Calculations on C8H6Cl4CuN4 (P2_1/c, no. 14) with r2SCAN+rVV10 yield a shear modulus μ of 8.9 GPa, a Young's modulus of 22.9 GPa, a transverse contraction ratio of 0.28, a ρ_calc of 2.14 g/cm³, a bulk modulus (K) of 16.1 GPa and a universal elastic anisotropy (AU) of 2.5.

Calculations on Pd4Cu3Al2 (P-3m1, no. 164) with r2SCAN yield a shear modulus μ of 60 GPa and a Young's modulus of 161 GPa.